First-principles data

Task: estimate the DFT (LDA) result for Ca3CdS4 in No. 47.
Answer: onset of strong absorption (10 per μm) 2.964 eV, reflectance at 589 nm 23.83 %, refractive index at 589 nm 2.903, extinction coefficient at 589 nm 0.108, refractive index at 193 nm 2.009 and extinction coefficient at 193 nm 1.924

Task: estimate the rev-vdW-DF2 result for MoSe2 in No. 187 (at 0.5 GPa).
Answer: onset of strong absorption (10 per μm) 1.706 eV, reflectance at 589 nm 46.70 %, refractive index at 589 nm 4.922, extinction coefficient at 589 nm 1.367, refractive index at 193 nm 1.130 and extinction coefficient at 193 nm 1.841
As measured, MoSe2 (2H, P63/mmc) at ambient pressure has a refractive index of 4.8 (at 630 nm, Kramers-Kronig reflectivity).